DFT results

At the the study of adsorption in the RPA (on RPBE's orbitals and r²SCAN+rVV10's structures) level, a Rb₂PtC₂(101̄0) slab in P3̄m1 (sites: 1) shows an adsorption energy of CO in the RPA of -0.43 eV.